With r²SCAN with HSE06's shift, we obtain for amorphous Ge29Te71 (remark: a learned potential made the glass; this method failed a lab check: Tauc gap, between like materials) a theoretical optical band gap Eg from the Tauc plot of 0.508 eV.

Calculations on Ir on amorphous Al2O3 with DFT (r2SCAN) (remark: a learned potential made the glass) yield a metal work function after separation from the dielectric of 5.19 eV and an ideal work of separation with unrelaxed surfaces of 1.41 J/m^2.